Calculated properties

Ge<sub>2</sub>Y (I4<sub>1</sub>/amd) by r²SCAN → unit cell volume 259.6 Å³, number of formula units Z 4
CNNbTa (I-4m2) by PBEsol → unit cell volume (16 atoms) 171.7 Å³, volume per atom 10.73 Å³
CoReTb (Cmcm) by r²SCAN → unit cell volume 412.8 Å³, number of atoms in the cell 24
Bi<sub>4</sub>S<sub>7</sub>Sn (P-3m1) by SCAN+rVV10 → unit cell volume 309.5 Å³, number of formula units Z 1, volume per atom 25.79 Å³
Al<sub>4</sub>AsSb<sub>3</sub> (Amm2) by PBEsol → unit cell volume (16 atoms) 440.3 Å³
Ga<sub>2</sub>SeTe (P4mm) by HSE06 → unit cell volume 95.46 Å³, number of formula units Z 1
Cd<sub>6</sub>Se<sub>5</sub>Te (P1) by bond-order (force field) → unit cell volume (12 atoms) 308.5 Å³
CoGaNiRu (F-43m) by MACE-MPA-0 (machine-learned potential) → unit cell volume (Z = 4) 199.7 Å³